First-principles data

## Hg3Te2S [Cmc2_1], electrons
r2SCAN with spin–orbit coupling results
remark: The undoped crystal's own electrons and holes change the coefficient by 10 μV/K or more up to 10¹⁸ per cm³ at 300 K, up to 10¹⁹ at 600 K and up to 10¹⁹ at 900 K, and the second set's often at heavier doping and lower temperature too. Those values hang on the gap, and on giving electrons and holes the same relaxation time. r2SCAN usually makes a gap too narrow
Seebeck coefficient at 300 K (doping 1e+18 per cm³): -91 μV/K
Seebeck coefficient at 300 K (doping 1e+19 per cm³): -56 μV/K